Calculated properties

formula	space group	theory	result
RuZn3K2F12	R-3m	r2SCAN	cell volume V (hexagonal axes, 54 atoms) 844.6 Å³
Sn2Ge2S3Te	Pm	rev-vdW-DF2	cell volume V 199.1 Å³; number of formula units Z 1
Fe3Rh4Al	Im-3m	r2SCAN	cell volume V 213.8 Å³; number of formula units Z 2; volume per atom 13.36 Å³
Mn	Im-3m	PBEsol	cell volume V 20.98 Å³; number of atoms in the cell 2; volume per atom 10.49 Å³